Simulation summary

DFT (PBEsol) gives TaSbSe5 (I4mm) a volume of the conventional unit cell of 625.8 Å³ and a number of atoms in the cell of 14.